Simulation summary

| Formula | Symmetry | Theory | Result |
|---|---|---|---|
| TlHgRhI$_{6}$ | P312 | r²SCAN+D3(BJ)-ATM+SOC | unit cell volume 346.3 Å³; number of atoms in the cell 9; volume per atom 38.48 Å³ |
| Ca$_{7}$Ce$_{8}$Re$_{8}$AuH$_{48}$ | R3m | r2SCAN meta-GGA | volume of the conventional unit cell (hexagonal axes, 216 atoms) 2357 Å³; volume per atom 10.91 Å³ |
| SiCO$_{4}$ | C222$_{1}$ | PBE+D3 | unit cell volume 237.3 Å³; number of atoms in the cell 24 |
| Mo$_{2}$CSi | Imm2 | DFT (PBEsol) | cell volume 94.25 Å³; number of formula units Z 2 |
| UCl4F | I4/m | r²SCAN+rVV10 | conventional cell volume 328.2 Å³; number of atoms in the cell 12 |
| PuHCl6 | C2/c | r²SCAN+rVV10 | cell volume V (32 atoms) 898.2 Å³ |
| BiSF | P4/nmm | DFT-LDA | unit-cell volume (6 atoms) 102.5 Å³ |
| Ni$_{2}$HfGe$_{2}$ | I4/mmm | HSE12s+SOC | unit cell volume (Z = 2) 143.6 Å³; volume per atom 14.36 Å³ |
| ThCdNAs | R$\bar{3}$m | HSE06 hybrid DFT | cell volume V (hexagonal axes, 24 atoms) 499.7 Å³ |
| SnP$_{2}$S$_{7}$ | P2/c | r²SCAN+rVV10 | conventional cell volume (Z = 2) 498.8 Å³ |
| rock-salt LiCl | Fm-3m | PET-OMat-S (machine-learned potential) | volume of the conventional unit cell (8 atoms) 136.0 Å³ |
| Y$_{5}$NiSe$_{4}$ | I4/m | r2SCAN meta-GGA | unit cell volume (Z = 2) 477.2 Å³ |